DFT results

PBE0 predicts that Ag2CaSnCl6 (R3) has a unit cell volume (hexagonal axes) of 815.1 Å³, a number of atoms in the cell of 30 and a volume per atom of 27.17 Å³.

r²SCAN+rVV10 predicts that tetragonal Mg3Al2SnTe8 (P-4) has a unit cell volume (14 atoms) of 465.8 Å³.

DFT (PBEsol) predicts that rhombohedral CoNi3Ag4 (R3m) has a unit cell volume (hexagonal axes, Z = 3) of 327.5 Å³.

r²SCAN+U predicts that triclinic FeTiF6 (P-1) has a unit cell volume (Z = 1) of 107.7 Å³ and a volume per atom of 13.46 Å³.

hybrid DFT (HSE06) gives Rb2TlFeO4 (I-4) (remark: not the ground state) a unit cell volume (Z = 2) of 302.3 Å³.

DFT (r2SCAN) predicts that rhombohedral Y3S2F5 (R-3m) has a unit cell volume (hexagonal axes, Z = 3) of 527.1 Å³ and a volume per atom of 17.57 Å³.

GFN1-xTB (tight binding) predicts that wurtzite AlP (P63mc) has a unit cell volume (Z = 2) of 86.05 Å³.

DFT (PBEsol) gives rhombohedral WTeO6 (R-3) a unit cell volume (hexagonal axes) of 292.3 Å³ and a number of formula units Z of 3.

DFT (r2SCAN) gives NaAlF4 (Cmcm) a unit cell volume of 282.5 Å³ and a number of formula units Z of 4.

SevenNet-l3i5 (machine-learned potential) gives Na3HClF (C2/m) a unit cell volume (24 atoms) of 409.1 Å³ and a volume per atom of 17.05 Å³.

DFT (r2SCAN) gives Ti4PdAg (Cmmm) a unit cell volume of 198.3 Å³ and a number of formula units Z of 2.

DFT (PBEsol) gives ZrPd5In4 (P4/mmm) a unit cell volume (10 atoms) of 174.8 Å³ and a volume per atom of 17.48 Å³.

Stillinger-Weber (force field) predicts that orthorhombic Hg2ZnS3 (Cmc2_1) has a unit cell volume (24 atoms) of 557.1 Å³ and a volume per atom of 23.21 Å³.

DFT (r2SCAN) gives YIr2P2 (P4/nmm) a unit cell volume of 160.5 Å³ and a number of atoms in the cell of 10.

DFT (r2SCAN) gives triclinic K12Cd6Te11 (P1) a unit cell volume of 1142 Å³ and a number of formula units Z of 1.

DFT (LDA) predicts that orthorhombic CuPS (Pnma) has a unit cell volume (12 atoms) of 199.4 Å³.